DFT results

r2SCAN+rVV10 predicts that CuY4Te2Se in P2/m has an average interband ε₂ between 800 and 2500 nm of 21.